According to r²SCAN+rVV10, Tl2Ca3C4N8 [C2/m, no. 12] has a cell volume V (34 atoms) of 553.5 Å³.
At the GGA-PBEsol level, HgSnCs2Br6 [R-3, no. 148] shows a volume of the conventional unit cell (hexagonal axes) of 1071 Å³ and a number of atoms in the cell of 30.
According to r2SCAN meta-GGA, LaAuS2 [P21/c] has a unit cell volume of 370.7 Å³ and a number of formula units Z of 4.
At the GGA-PBEsol level, cubic LaTiO3 [Pm-3m] shows a unit cell volume (5 atoms) of 59.64 Å³.
According to r²SCAN+rVV10, Cs3Sn2Cl7 [I4/mmm] has a volume of the unit cell (Z = 2) of 853.9 Å³.
According to GGA-PBE, Pr2Fe2Co3Cu2 [R-3m] has a unit cell volume (hexagonal axes) of 846.7 Å³ and a number of atoms in the cell of 54.
According to PET-OMat-S (machine-learned potential), Ga3Co2Mn [P4/mmm, no. 123] has a volume of the unit cell of 74.79 Å³, a number of atoms in the cell of 6 and a volume per atom of 12.46 Å³.
According to r²SCAN+U, Cu2CeLa3O8 [P4mm, no. 99] has a unit cell volume (Z = 1) of 196.3 Å³ and a volume per atom of 14.02 Å³.
According to r²SCAN+SOC, SrMg2Pd [R3m] has a cell volume V (hexagonal axes, Z = 3) of 325.1 Å³.
According to SevenNet-l3i5 (machine-learned potential), Sc2Pt8As [P4/mmm] has a volume of the unit cell (11 atoms) of 180.9 Å³.
At the GGA-PBEsol level, ordered Cd0.5Mg0.5S0.75Te0.25 [R3m, no. 160] shows a cell volume V (hexagonal axes, 24 atoms) of 618.1 Å³.
According to r2SCAN meta-GGA, CuTa2Ti2Ge [F222, no. 22] has a conventional cell volume (Z = 4) of 384.5 Å³ and a volume per atom of 16.02 Å³.
At the rev-vdW-DF2 level, AlZnPt2Sr [I-4m2, no. 119] shows a volume of the conventional unit cell of 198.2 Å³ and a number of atoms in the cell of 10.
At the DFT-LDA level, LiAgO2 [Pmna] shows a unit-cell volume (Z = 2) of 87.63 Å³ and a volume per atom of 10.95 Å³.
According to GGA-PBE, ThCu2P2 [P-3m1] has a volume of the conventional unit cell of 90.95 Å³ and a number of formula units Z of 1.
At the MEAM (force field) level, MgLi5 [P-6m2, no. 187] shows a volume of the conventional unit cell of 128.5 Å³ and a number of atoms in the cell of 6.
At the GGA-PBEsol level, AlRhCo [F-43m, no. 216] shows a cell volume V (Z = 4) of 181.6 Å³.
At the r2SCAN meta-GGA level, WBi6O12 [R-3, no. 148] shows a unit-cell volume (hexagonal axes, 57 atoms) of 884.1 Å³ and a volume per atom of 15.51 Å³.
At the r2SCAN meta-GGA level, OsNaTeO6 [P312, no. 149] shows a volume of the conventional unit cell of 118.5 Å³, a number of atoms in the cell of 9 and a volume per atom of 13.17 Å³.
According to SCAN, Ca2ZnNSb [P4/mmm] has a unit-cell volume (5 atoms) of 100.5 Å³ and a volume per atom of 20.10 Å³.
At the EAM (force field) level, Cu4Al3 [I4/mmm, no. 139] shows a unit cell volume (14 atoms) of 190.3 Å³.
At the GGA-PBEsol level, CoMnS2 [P-3m1, no. 164] shows a volume of the unit cell of 49.47 Å³, a number of atoms in the cell of 4 and a volume per atom of 12.37 Å³.
According to GGA-PBEsol, LaLuSc2O6 [P4/mmm] has a unit cell volume (10 atoms) of 127.5 Å³ and a volume per atom of 12.75 Å³.
According to MACE-MPA-0 (machine-learned potential), Y2Sc4O9 [R3, no. 146] has a unit cell volume (hexagonal axes) of 552.1 Å³ and a number of formula units Z of 3.
At the r2SCAN meta-GGA level, CdNaTlO2 [C2/m, no. 12] shows a unit cell volume of 359.3 Å³ and a number of atoms in the cell of 20.
At the r2SCAN meta-GGA level, Y4CoGa3 [Pmm2] shows a volume of the conventional unit cell of 185.1 Å³ and a number of atoms in the cell of 8.
At the r2SCAN meta-GGA level, trihafnium tetranitride [Pnma, no. 62] shows a cell volume V of 338.8 Å³ and a number of formula units Z of 4.
At the r²SCAN+U level, FeAsO3 [R-3, no. 148] shows a cell volume (hexagonal axes) of 426.3 Å³, a number of formula units Z of 6 and a volume per atom of 14.21 Å³.
According to PET-OMAD-S (machine-learned potential), PtSi4 [Ccce, no. 68] has a volume of the conventional unit cell (Z = 4) of 302.7 Å³.
At the GGA-PBEsol level, Ca3SrGe2O8 [Amm2, no. 38] (remark: doubtful: it relaxed to a cell whose proportions differ from the given one's by over 8%) shows a volume of the conventional unit cell of 335.4 Å³ and a number of formula units Z of 2.
According to GGA-PBE, PdCaF6 [R-3, no. 148] (remark: doubtful) has a unit cell volume (hexagonal axes) of 378.9 Å³ and a number of formula units Z of 3.
At the HSE06 hybrid DFT level, RaLi2GeTeSe3 [Cm, no. 8] shows a cell volume of 453.8 Å³ and a number of atoms in the cell of 16.